Computed values

Zr2NiAs2 (P6_3/mmc, #194) was studied in DFT (PBE), where its density equals 7.34 g/cm³, its energy above competing phases equals -23 meV/atom, its cohesive energy equals 5.65 eV/atom and its states at Fermi level equals 0.16 per eV per atom.